Computed values

Task: estimate the MACE-MPA-0 (machine-learned potential) result for orthorhombic In3B2P2As3 in Imm2.
Answer: volume of the unit cell 428.1 Å³ and number of atoms in the cell 20

Q: What does HSE06 give for HfSn2O4 in P42/mbc?
A: The volume of the unit cell (Z = 4) is 485.2 Å³.

Q: What does HSE06 give for cubic Pd2ZrMg in Fm-3m?
A: The volume of the unit cell is 276.8 Å³ and the number of formula units Z is 4.

Q: What does r2SCAN give for tetragonal NbTaNa2O6 in P4/mmm?
A: The volume of the unit cell is 124.7 Å³, the number of formula units Z is 1 and the volume per atom is 12.47 Å³.

Q: What does optB86b-vdW give for double perovskite lanthanum magnesium titanate?
A: The volume of the unit cell (Z = 2) is 244.2 Å³.

Task: estimate the WC result for trigonal Cd5HgS3Se3 in P3m1.
Answer: volume of the unit cell (12 atoms) 321.1 Å³

Q: What does TM give for TaAl in P213?
A: The volume of the unit cell is 135.6 Å³ and the number of atoms in the cell is 8.

Q: What does PBE+D3(BJ) give for trigonal tellurium?
A: The volume of the unit cell (3 atoms) is 96.08 Å³ and the volume per atom is 32.03 Å³.

Q: What does r2SCAN+rVV10 give for cubic CuCoRuTa in F-43m?
A: The volume of the unit cell (Z = 4) is 210.9 Å³.

Task: estimate the PBEsol result for KRb3Pd2O4 in Cm.
Answer: volume of the unit cell 342.3 Å³, number of formula units Z 2 and volume per atom 17.12 Å³

Task: estimate the r2SCAN result for rhombohedral Ni8Sc3Sb in R3m.
Answer: volume of the unit cell (hexagonal axes, Z = 3) 482.8 Å³

Q: What does PBEsol give for trigonal AlPbGeH in P3m1?
A: The volume of the unit cell (4 atoms) is 73.29 Å³.

Task: estimate the PBE result for cubic RuGe in Pm-3m.
Answer: volume of the unit cell 27.99 Å³, number of formula units Z 1 and volume per atom 14.00 Å³

Task: estimate the HSE06 result for K2Zn2AsSb in P-6m2.
Answer: volume of the unit cell 176.6 Å³, number of formula units Z 1 and volume per atom 29.43 Å³

Q: What does SevenNet-l3i5 (machine-learned potential) give for rhombohedral TiZrCo2O6 in R3?
A: The volume of the unit cell (hexagonal axes) is 338.0 Å³, the number of formula units Z is 3 and the volume per atom is 11.27 Å³.

Task: estimate the MACE-MPA-0 (machine-learned potential) result for tetragonal TaTiO4 in P-4m2.
Answer: volume of the unit cell 63.22 Å³ and number of formula units Z 1

Task: estimate the rev-vdW-DF2 result for NbSe2 in Cm.
Answer: volume of the unit cell (6 atoms) 134.5 Å³

Task: estimate the PBEsol result for tetragonal GaAuLaCa in P4/nmm.
Answer: volume of the unit cell (Z = 2) 194.5 Å³

Task: estimate the r2SCAN+D4 result for C6H2B2Cl2S4 in P-1.
Answer: volume of the unit cell (16 atoms) 287.1 Å³

Task: estimate the r2SCAN result for cubic aluminum in Fm-3m.
Answer: volume of the unit cell 63.46 Å³ and number of atoms in the cell 4

Q: What does EAM (force field) give for orthorhombic Co3Ta in Fmmm?
A: The volume of the unit cell is 197.4 Å³, the number of atoms in the cell is 16 and the volume per atom is 12.34 Å³.

Q: What does PET-OMAD-S+D3(BJ) (machine-learned potential) give for trigonal Al2ScN3 in P3m1?
A: The volume of the unit cell is 68.77 Å³ and the number of atoms in the cell is 6.

Q: What does PET-OMat-S (machine-learned potential) give for cubic V4SbSe8 in F-43m?
A: The volume of the unit cell (Z = 4) is 1133 Å³ and the volume per atom is 21.80 Å³.

Task: estimate the optB88-vdW result for MgAg2 in C2/m.
Answer: volume of the unit cell 223.9 Å³ and number of atoms in the cell 12